Computed values

| crystal | space group | case | functional | remark | result |
|---|---|---|---|---|---|
| Ca2Si3O8 | C2/m | on the lattice of Ca2Ge3O8 | HSE06+BSE | - | refractive index at λ = 589 nm from the Bethe–Salpeter equation 1.844 |
| Ga4 Sr3 Zn2 | C2/m | - | r2SCAN meta-GGA | - | reflectance dip wavelength 470 nm; R_min at the reflectivity dip 23 % |
| Bi2HfS5 | Cmcm | - | r2SCAN+rVV10 | - | Hf NQCC (absolute value) 1419 MHz; highest nuclear quadrupole resonance frequency of hafnium 290 MHz |
| C1 N4 Ti2 V3 | P-6m2 | - | PET-OMat-S (machine-learned potential) | - | softest optical mode frequency at q = 0 (negative if unstable) 116.3 cm^-1 |
| Cu1 Hf2 Si2 | C2/m | - | r2SCAN, from the optical spectrum | - | Drude plasma frequency 3.56 eV |
| LiYRhAs | F-43m | - | DFT-LDA | - | atomic volume 15.6 Å³/atom |
| BaNb7O9(001) on barium zirconate (100) | - | - | r2SCAN+rVV10 with HSE06 band edges | this method failed a lab check: a barrier's change between two metals on one substrate | ΦBn 1.31 eV; ΦBp 3.36 eV |
| Ga4 Hf4 Mo1 V3 | I-42m | - | r2SCAN meta-GGA | - | crystallographic density Dx 10.20 g/cm3; average distance from each atom to its closest neighbor 2.652 Å; lattice constant a 5.251 Å; lattice parameter c 14.66 Å; V–neighbour distance averaged over the 8 closest atoms 2.625 Å; Mo–neighbour distance averaged over the 8 closest atoms 2.642 Å |